| Formula | Symmetry | Method | DOS(EF) [per eV per atom] |
|---|---|---|---|
| tetragonal Ir4MnCa2Si3 | P-4m2, #115 | r2SCAN meta-GGA | 0.31 |
| orthorhombic In4CuLa | Cmcm, #63 | r2SCAN meta-GGA | 0.32 |
| monoclinic Sn2NiTi5 | Pm, #6 | r2SCAN meta-GGA | 0.49 |
| CaPt2In7 | I4/mmm | r2SCAN meta-GGA | 0.30 |
| cubic MnCu3NaS4 | P-43m, #215 | r2SCAN meta-GGA | 0.36 |
| rhombohedral Ni4Sc3Y | R-3m, #166 | r2SCAN meta-GGA | 0.64 |
| monoclinic In2ZnIr2 | C2/c, #15 | r2SCAN meta-GGA | 0.38 |
| hexagonal In3CuIr2La3 | P-62m, #189 | r2SCAN meta-GGA | 0.64 |
| rhombohedral Ti4C3N | R-3m, #166 | r2SCAN meta-GGA | 0.18 |
| hexagonal GaVNbC | P-6m2, #187 | r2SCAN meta-GGA | 0.46 |
| Pd8GaSb2 | C2/m | r2SCAN meta-GGA | 0.36 |
| orthorhombic Ga3Cu4Sc2 | Cmce, #64 | r2SCAN meta-GGA | 0.51 |